With r2SCAN+rVV10, we obtain for RbAtF (#139) a unit cell volume (Z = 4) of 372.6 Å³ and a volume per atom of 31.05 Å³.